Computed values

r²SCAN+rVV10 gives lanthanum copper tin selenide (La3CuSnSe7) [P63] a calculated band gap of 1.58 eV. DD-r²SCANH with spin-orbit coupling gives intermetallic Cs4GaAlBi4 [Pnma] a calculated band gap of 1.40 eV. DFT-HSE06 predicts that LiLa2AgO2S2 [P-4m2] has a calculated band gap of 3.33 eV. DFT-r2SCAN predicts that intermetallic Sc2Au4ZnGa [R-3m] has a calculated band gap of 0.00 eV.